Calculated properties

Crystal & Space group & Method & Result \\
\hline
Zn2Ca2As3 & C2/m, No. 12 & r2SCAN & volume of the unit cell 607.6 Å³; number of atoms in the cell 28 \\
Li6SbAs & P4/mmm, No. 123 & PBEsol & volume of the unit cell (8 atoms) 124.6 Å³ \\
AlGa2InP4 & Amm2, No. 38 & LDA & volume of the unit cell 336.1 Å³; number of formula units Z 2; volume per atom 21.01 Å³ \\
CuNa2KO2 & I4/mmm, No. 139 & AM05 & unit cell volume (Z = 2) 198.9 Å³ \\
GaB2NSb2 & P3m1, No. 156 & PET-MAD-S 1.6 (machine-learned potential) & volume of the unit cell (Z = 1) 97.37 Å³; volume per atom 16.23 Å³ \\
Ga5Ru6Sb & Immm, No. 71 & r2SCAN & unit-cell volume 335.5 Å³; number of formula units Z 2 \\
ZnHg2PbSe4 & Pm, No. 6 & r2SCAN & volume of the unit cell 229.7 Å³; number of formula units Z 1 \\
rock salt aluminium phosphide & - & PBE & conventional cell volume 130.8 Å³; number of atoms in the cell 8 \\
Al5V & P6322, No. 182 & r2SCAN & unit cell volume 179.2 Å³; number of formula units Z 2; volume per atom 14.93 Å³ \\
Mg2Sb2O7 & C2/m, No. 12 & MS2 & volume of the conventional unit cell (22 atoms) 301.0 Å³; volume per atom 13.68 Å³ \\
ZnMgO2 & P-4m2, No. 115 & LDA & conventional cell volume 45.80 Å³; number of formula units Z 1 \\
V7Fe17Ga4Al4 & I4/mmm & r2SCAN & conventional cell volume (Z = 2) 776.3 Å³; volume per atom 12.13 Å³ \\
InAl5P2As4 & P3m1, No. 156 & revTPSS & conventional cell volume 275.8 Å³; number of atoms in the cell 12 \\
WSc2Te5 & P312, No. 149 & r²SCAN+rVV10 & unit cell volume (32 atoms) 932.2 Å³ \\
AlAg4Y & F-43m, No. 216 & PBEsol & cell volume (24 atoms) 452.6 Å³; volume per atom 18.86 Å³ \\
TiAu2Zn3 & C2/m & r2SCAN & unit cell volume (24 atoms) 386.2 Å³ \\
BiNa2Sb & P21/c, No. 14 & r²SCAN+rVV10 & unit cell volume (Z = 4) 482.9 Å³ \\
CuO (copper(II) oxide) & P42/mnm, No. 136 & PBEsol & cell volume V 92.85 Å³; number of formula units Z 4; volume per atom 11.61 Å³ \\
Ni2Pt2Fe3Mn3 & P4mm, No. 99 & PBEsol & unit-cell volume (Z = 1) 122.3 Å³ \\
HfAuAl & P63/mmc & PBEsol & volume of the conventional unit cell (6 atoms) 106.2 Å³ \\
Zn5Ta3Ba & P2/c, No. 13 & r2SCAN & unit-cell volume (Z = 8) 1404 Å³ \\
CoO (cobalt monoxide) & R-3m, No. 166 & r²SCAN+U & volume of the unit cell (hexagonal axes, 6 atoms) 58.02 Å³ \\
Zr3S5Te & P3m1, No. 156 & rVV10 & unit cell volume 219.4 Å³; number of atoms in the cell 9 \\
SnHgAu2S2Te2 & Fmm2, No. 42 & r²SCAN+D3(BJ) & unit-cell volume (Z = 4) 902.7 Å³; volume per atom 28.21 Å³ \\